First-principles data

When NiCo2PtGe4 (space group Pm) is calculated with LAK (remark: doubtful: it includes the strain energy of another functional's geometry), the ΔH_mix relative to PtNi3Ge4 (Pm) and PtCo3Ge4 (Pm) is -4.405 meV per atom.